Simulation summary

Ce2O(AsO4)2 (Cmce) by r²SCAN => unit cell volume (Z = 4) 876.2 Å³
TaNbS2Se2 (C2/m, #12) by PBE+D3(BJ) => volume of the unit cell (12 atoms) 244.4 Å³
AlBNP (R3m, #160) by PBE+D3 => volume of the unit cell (hexagonal axes) 138.3 Å³, number of formula units Z 3
La2TiNiS6 (Fm-3m) by GGA-PBEsol => cell volume V (Z = 4) 765.4 Å³
HfTiSi2 (Cmmm, #65) by GGA-PBEsol => unit cell volume 125.5 Å³, number of formula units Z 2
NiAl3SiN5 (P-42m) by r²SCAN => unit cell volume (80 atoms) 802.4 Å³
Co2Pt2CuAl (P4mm, #99) by r²SCAN => volume of the unit cell 77.71 Å³, number of atoms in the cell 6
Zn2PtGa (F-43m, #216) by r²SCAN => unit cell volume (Z = 4) 231.8 Å³
Bi3GaS3Se3 (Pm, #6) by rev-vdW-DF2 => cell volume 267.9 Å³, number of formula units Z 1
Mg4PdPt2 (R-3m) by HSE => volume of the conventional unit cell (hexagonal axes) 369.1 Å³, number of formula units Z 3
BeNa2I3Br (Cm, #8) by r²SCAN => unit cell volume (14 atoms) 496.9 Å³
Ca2Au3GaAl4 (P-4m2, #115) by r²SCAN => unit cell volume (Z = 1) 199.9 Å³